First-principles data

Q: What does r2SCAN give for RbPH2 (No. 11)?
A: The volume of the unit cell (8 atoms) is 183.6 Å³.

Q: What does r2SCAN give for Ho5Tl3 (I4/mcm)?
A: The cell volume (Z = 4) is 903.4 Å³.